Simulation summary

Bi3In3Se8 in R-3m, rhombohedral by r2SCAN+rVV10 → vibrational Helmholtz free energy at 50 K 17 meV/atom, vibrational Helmholtz free energy at 100 K 8 meV/atom, vibrational Helmholtz free energy at 200 K -24 meV/atom, vibrational Helmholtz free energy at 298 K -68 meV/atom, vibrational Helmholtz free energy at 600 K -246 meV/atom, vibrational Helmholtz free energy at 1000 K -543 meV/atom
HfAg2In in F-43m, cubic by r²SCAN → DOS near EF (about ±0.2 eV) 0.468 states/eV per atom, mean carrier speed at the Fermi energy 5.158 10⁵ m/s, intraband plasma frequency ωp (isotropic average) 4.682 eV, directionally averaged resistivity–mean free path product 13.79 10⁻¹⁶ Ω m²
LiNpF4 in C2/c by r²SCAN → energy above the convex hull 55 meV/atom, cohesive energy per atom 5.39 eV atom⁻¹, density ρ 6.60 g/cc, formation enthalpy with spin-orbit coupling -3.771 eV atom⁻¹
RbSeO2Cl in P21/m, monoclinic by r2SCAN+SOC → SOC-induced valence-band spin splitting 0.00 meV, α (VB spin splitting) 0.00 eV Å, spin splitting of the conduction band 0.00 meV, CB spin-splitting coefficient α 0.00 eV Å
Cr2PdTe6 in P-31m, trigonal, at 2 GPa by PBEsol+DMFT → largest long-lived d-shell local moment in the paramagnetic state 3.001 Bohr magnetons, maximum instantaneous local moment of a d shell 3.283 Bohr magnetons
Ag2SiS3 in Cc, monoclinic by r²SCAN → largest linear electro-optic coefficient 5.29 pm/V, maximum electro-optic figure of merit n³r 78.5 pm/V, highest n³r normalized by the relative permittivity in the field direction 8.55 pm/V
TaRu3C in Pm-3m, cubic by r²SCAN → average volume per atom 13.1 Å3/atom
Ba2CaSnS4 in P2/m, monoclinic by r2SCAN+rVV10 → elastic constant C11 89.1 GPa, elastic constant C12 29.8 GPa, elastic constant C13 40.6 GPa, elastic constant C22 86.3 GPa, elastic constant C23 40.2 GPa, elastic constant C33 81.2 GPa
La5Mg2 in C2/m, monoclinic by r²SCAN → d ln M/d ln V 2.70, K 27.5 GPa
NaCa4B3N6 in Im-3m, cubic by r²SCAN → density ρ 2.635 g/cc, mean nearest-neighbour distance 1.761 angstrom, cell parameter a 7.229 angstrom, ⟨dNN⟩ (Ca site, 6-fold coordination) 2.600 angstrom
PaTaMn2H6 in R-3m, rhombohedral by r²SCAN → calculated E_CBM − E_VBM in the gapped spin channel 0.78 eV
BiGaO3(001) on Cs2S(100) by r2SCAN+rVV10 → interfacial work of separation 0.51 J/m2, shortest nearest-neighbor distance across the interface 2.66 angstrom, potential step due to the interface dipole 3.20 eV
Y3RhPt2InGe2 in Amm2 by r²SCAN → elastic constant C44 52.4 GPa, elastic constant C55 59.9 GPa, elastic constant C66 61.9 GPa
BaMgZnGe2 in I-4m2, tetragonal by r²SCAN → Ba-5d N(EF) per eV per Ba atom 0.23, Zn-3d N(EF) per eV per Zn atom 0.006, Ge-4s N(EF) per eV per Ge atom 0.022, Ge-4p N(EF) per eV per Ge atom 0.19
Ni3CoSe4 in P-43m by HSE06 → calculated energy band gap 0.00 eV
HgSnBiAs in I212121 by rSCAN (remark: doubtful: it includes the strain energy of another functional's geometry) → energy of mixing ΔE_mix (reference states: HgSnAs2 and HgSnBi2, both in space group I-42d) 34.26 meV/atom
Cd5TeS4 in I-4m2, tetragonal, V_S center, site 4f at 0 0.5 0.64 by HSE06 → ε(0/2+) − Ev 0.76 eV, Ec − ε(0/2+) 0.62 eV
germanium oxide, Ag interstitial migration, rutile, 2+ charge state, unpaired electrons: 1 by RPA+ on HSE06's orbitals (remark: this method missed its lab check) → migration barrier along [0 0 1] 0.32 eV
Sc2WRu3 in P-3m1, trigonal by r²SCAN → electric field gradient Vzz at Sc -0.24 ×10²¹ V/m², EFG asymmetry parameter η at the Sc site 0.00, Sc NQCC (absolute value) 1.28 MHz, frequency of the uppermost Sc NQR line 0.273 MHz, electric field gradient Vzz at W 1.04 ×10²¹ V/m², EFG asymmetry parameter η at the W site 0.00
SmSeF in P4/nmm, tetragonal by r²SCAN → net magnetic moment μ 1.68 Bohr magnetons per atom
(0 1 0)-oriented Al5P2As2Sb surface in Cm, monoclinic, 8.0 Å film by HSE12s → conduction band minimum below the vacuum level 4.16 eV
TaRu5Si4, slab model of the (101) surface, about 9 Å thick (on the ordered crystal's own axes), with Co for the outermost Ru by r²SCAN → DOS near EF (about ±0.2 eV) 0.363 states/eV per atom, electron spin polarization in an energy window around EF 4.03 %, largest local spin magnetic moment μ_spin 1.281 Bohr magnetons
MgCd2ZnTe4 in R3m by MACE-MPA-0 (machine-learned potential) → average volume per atom 34.4 Å3/atom
SrCa2IrO6 in P21/c, monoclinic by r²SCAN → G-modulus 54.4 GPa, Young's modulus 140 GPa, Poisson's ratio ν 0.29, density ρ 5.55 g/cc, K 107 GPa, elastic anisotropy (universal index) 0.22
MgHfPt2 in Fm-3m, cubic by r²SCAN → dNN(Hf–Pt) 2.81 angstrom, dNN(Mg–Pt) 2.81 angstrom
Nb2IrS6 in C2/m by r2SCAN+rVV10 → energy of exfoliation 21.4 meV/Å^2, exfoliation energy per atom 69 meV/atom, single-layer electronic density of states at the Fermi energy 0.16 per eV per atom, single-layer work function Φ 5.10 eV, layer thickness d (between outermost atomic centres) 3.18 angstrom
Li3MnO2F2 in Cmmm by r2SCAN+SOC → orbital magnetic moment of manganese with spins along the b axis -0.019 Bohr magnetons
(11-20)-oriented Ti4CuAl3 surface in R3m, rhombohedral, 4.3 Å film by r²SCAN → E_vac − EF 3.82 eV
PbAl2O4 in Ama2 by r²SCAN → first moment of the normalized lead partial phonon density of states 80 cm^-1, first moment of the normalized aluminum partial phonon density of states 480 cm^-1, first moment of the normalized oxygen partial phonon density of states 462 cm^-1
Sc3GeTe2 in Immm, orthorhombic by HSE06 → average volume per atom 23.8 Å3/atom
BaLa3Cr3TiO12 in P2/c, monoclinic by HSE06 → calculated energy band gap 3.47 eV
BiTeSe in C2/m, at 300 K by r2SCAN+rVV10 → cubic-to-harmonic force ratio in percent at classical thermal displacements 20, 4ph percentage of the scattering rate of heat-carrying modes 10, percentage of lattice thermal conductivity from wave-like tunnelling 4